DFT results

Formula; Symmetry; Functional; Mean free path at which the normalized cumulative κ_ph reaches 0.5 at 300 K in r²SCAN+U BTE calculations [nm]; Four-phonon contribution to the total scattering rate of heat-carrying phonons at 300 K (BTE, r2SCAN+U) [%]
V3NbO8; Cm, monoclinic; r2SCAN+U; 36.2; 7.0